DFT results

| Formula | Space group | Functional | Result |
|---|---|---|---|
| NiO9Se3Sr2 | P-1, #2 | r²SCAN+U | E_hull 0.0 meV per atom; density 4.54 g cm⁻³ |
| Ba3Cu2O5S2Sc2 | I4/mmm, #139 | r2SCAN | E_hull 27 meV per atom; crystal binding energy relative to isolated atoms 5.65 eV atom⁻¹; density 5.51 g cm⁻³ |
| AcNaS4Sr2 | P2/m, #10 | r²SCAN+rVV10 | E_hull 21 meV per atom; crystal binding energy relative to isolated atoms 4.92 eV atom⁻¹; density 4.24 g cm⁻³; ΔH_f (incl. SOC) -2.278 eV atom⁻¹ |
| C12H10Cl3N2Sb | P-1 | r²SCAN+rVV10 | E_hull 225 meV per atom; crystal binding energy relative to isolated atoms 4.87 eV atom⁻¹; density 2.05 g cm⁻³; ΔH_f (incl. SOC) -0.151 eV atom⁻¹ |